First-principles data

With PET-OMAD-S (machine-learned potential), we obtain for orthorhombic Al₄NAs₃ in Pmm2 a unit cell volume of 151.7 Å³ and a number of atoms in the cell of 8. Calculations on Rb2SeCl4Br2 in I4/mmm with PET-OMat-S+D3(BJ) (machine-learned potential) yield a conventional cell volume of 535.3 Å³, a number of formula units Z of 2 and a volume per atom of 29.74 Å³. With DFT (PBEsol), we obtain for cubic barium titanate in Pm3̄m a unit cell volume of 63.25 Å³ and a number of atoms in the cell of 5. With r2SCAN meta-GGA, we obtain for orthorhombic Ho₂CoC in Immm a conventional cell volume (8 atoms) of 159.5 Å³. With r2SCAN meta-GGA, we obtain for tetragonal KScSiO₄ in I4̄ a volume of the conventional unit cell of 245.6 Å³ and a number of formula units Z of 2. With r2SCAN meta-GGA, we obtain for orthorhombic LuTa₃O₉ in Pnma a cell volume V (Z = 4) of 595.9 Å³. With MACE-MPA-0 (machine-learned potential), we obtain for scheelite zirconium germanate a cell volume (Z = 4) of 260.9 Å³. Calculations on Bi2Sb2SeTe5 in Cm with PBE+D3(BJ) yield a unit cell volume of 617.3 Å³, a number of formula units Z of 2 and a volume per atom of 30.86 Å³. Calculations on trigonal Sn₃TeS₂ in P3̄m1 with rev-vdW-DF2 yield a unit cell volume (6 atoms) of 161.7 Å³. Calculations on gray selenium with PET-OMat-S+D3(BJ) (machine-learned potential) yield a cell volume (3 atoms) of 75.89 Å³. Calculations on rhombohedral TiTaSi₂ in R3̄m with DFT (PBE) yield a volume of the unit cell (hexagonal axes, Z = 3) of 201.6 Å³. Calculations on triclinic Ca₃V₁₂O₂₉(BO₃) in P1 with HSE06 hybrid DFT yield a unit cell volume of 649.9 Å³, a number of atoms in the cell of 48 and a volume per atom of 13.54 Å³.